First-principles data

ordered Cs<sub>0.75</sub>K<sub>0.25</sub>Te (Immm) by r2SCAN+rVV10 shifted to the HSE06 gap => long-wavelength refractive index 2.01, high-frequency relative permittivity 4.06, n at 589 nm 2.14, double refraction at long wavelengths 0.406, double refraction for 589 nm light 0.591, direct absorption onset at α = 1 μm⁻¹ 2.42 eV
intermetallic La<sub>2</sub>AgBi (P4/mmm) by r2SCAN+rVV10 => ε″ (interband, 0.5 eV) 37, ε″ (interband, 0.75 eV) 38, ε″ (interband, 1 eV) 34, ε″ (interband, 1.25 eV) 23, ε″ (interband, 1.5 eV) 16, ε″ (interband, 2 eV) 13
ordered Ga<sub>0.25</sub>Al<sub>0.75</sub>As<sub>0.75</sub>Sb<sub>0.25</sub> (P3m1), -1.2% biaxial strain in the (0001) plane by r²SCAN (remark: without LO-TO splitting) => highest Γ-point phonon frequency 384 cm^-1
a-Sn<sub>33.33</sub>O<sub>66.67</sub> (at.%), Cu<sub>Sn</sub> by HSE06 (remark: this method missed its lab check; a learned potential made the glass) => spread (1σ) across sites of the vertical defect level above E<sub>v</sub> for charge -2 to -1 0.23 eV